DFT results

| Crystal | Space group | System | Functional | Result | experimental value |
|---|---|---|---|---|---|
| cubic Mn2VAl | No. 225 | double counting: fixed, kelvin: 600 | PBEsol+DMFT at 600 K with a fixed double counting, paramagnetic | DMFT bandgap Eg in the PM phase 0.0 eV; m*/m_band (DMFT) 2.9; γ per formula unit (DMFT) 37.5 mJ/(mol K²); largest long-lived local moment along one axis in paramagnetic DMFT 1.5 μB; maximum DMFT instantaneous local moment √⟨m_z²⟩ 2.48 μB | - |
| tetragonal Sr3NiH2O3 | No. 123 | u: 12.0, double counting: following, kelvin: 600 | PBEsol+DMFT at 600 K with U = 12 eV, paramagnetic | DMFT bandgap Eg in the PM phase 0.0 eV; m*/m_band (DMFT) 2.3; γ per formula unit (DMFT) 7.1 mJ/(mol K²); largest long-lived local moment along one axis in paramagnetic DMFT 0.4 μB; maximum DMFT instantaneous local moment √⟨m_z²⟩ 1.07 μB | - |
| LuMnB2 | Pnma | double counting: fixed, kelvin: 600 | PBEsol+DMFT at 600 K with a fixed double counting, paramagnetic | DMFT bandgap Eg in the PM phase 0.0 eV; m*/m_band (DMFT) 2.0; γ per formula unit (DMFT) 6.4 mJ/(mol K²); largest long-lived local moment along one axis in paramagnetic DMFT 1.0 μB; maximum DMFT instantaneous local moment √⟨m_z²⟩ 2.25 μB | - |
| monoclinic CNTS (Cu2NiSnS4) | No. 5 | double counting: fixed, kelvin: 600 | PBEsol+DMFT at 600 K with a fixed double counting, paramagnetic | DMFT bandgap Eg in the PM phase 0.0 eV; m*/m_band (DMFT) 1.9; γ per formula unit (DMFT) 30.0 mJ/(mol K²); largest long-lived local moment along one axis in paramagnetic DMFT 0.7 μB; maximum DMFT instantaneous local moment √⟨m_z²⟩ 1.10 μB | Cu2NiSnS4 (phase not stated): optical gap = 1.35 eV (direct, Cu-rich and Ni-poor film, Tauc plot) |
| monoclinic CoTaTe2 | No. 14 | - | PBEsol+DMFT at 600 K with a fixed double counting, paramagnetic | DMFT bandgap Eg in the PM phase 0.0 eV; m*/m_band (DMFT) 1.3; γ per formula unit (DMFT) 6.9 mJ/(mol K²); maximum DMFT instantaneous local moment √⟨m_z²⟩ 1.43 μB; largest long-lived local moment along one axis in paramagnetic DMFT 0.2 μB | - |
| SrCrO3 | P4/mmm | double counting: following, kelvin: 600 | PBEsol+DMFT at 600 K, paramagnetic | DMFT bandgap Eg in the PM phase 0.0 eV; m*/m_band (DMFT) 3.6; γ per formula unit (DMFT) 29.8 mJ/(mol K²); largest long-lived local moment along one axis in paramagnetic DMFT 1.7 μB; maximum DMFT instantaneous local moment √⟨m_z²⟩ 2.30 μB | - |
| NiAs-type MnSe | P63/mmc | double counting: following, kelvin: 600 | PBEsol+DMFT at 600 K with no U on the anions, paramagnetic | DMFT bandgap Eg in the PM phase 2.0 eV; largest long-lived local moment along one axis in paramagnetic DMFT 4.7 μB; maximum DMFT instantaneous local moment √⟨m_z²⟩ 4.76 μB | MnSe (NaCl type, Fm-3m): band gap = 2.5 eV |
| tetragonal Ni4PtAu | No. 123 | double counting: fixed, kelvin: 600 | PBEsol+DMFT at 600 K with a fixed double counting, paramagnetic | DMFT bandgap Eg in the PM phase 0.0 eV; m*/m_band (DMFT) 2.0; γ per formula unit (DMFT) 64.5 mJ/(mol K²); largest long-lived local moment along one axis in paramagnetic DMFT 0.4 μB; maximum DMFT instantaneous local moment √⟨m_z²⟩ 1.05 μB | - |